Simulation summary

AlBNAs (P-6m2) | revPBE+D3(BJ) | unit cell volume (Z = 1) 57.54 Å³
Pb7Bi4Se13 (C2/m) | DFT (r2SCAN) | cell volume (48 atoms) 1433 Å³
L12 Co3Pd | DFT (r2SCAN) | volume of the unit cell 48.00 Å³ | number of formula units Z 1
Zr3STe5 (P3m1) | SCAN+rVV10 | unit-cell volume 266.1 Å³ | number of formula units Z 1 | volume per atom 29.56 Å³
ZrSe2 (P6_3mc) | optB88-vdW | volume of the unit cell 157.1 Å³ | number of atoms in the cell 6
Zr3O (R-3m) | DFT-PBEsol | unit-cell volume (hexagonal axes, 36 atoms) 632.5 Å³
Li4(BH4)(NH2)3 (I2_13) | DFT (r2SCAN) | cell volume V (Z = 8) 1148 Å³ | volume per atom 7.970 Å³
Be2SeTe (I-42d) | DFT-PBEsol | cell volume 310.3 Å³ | number of formula units Z 4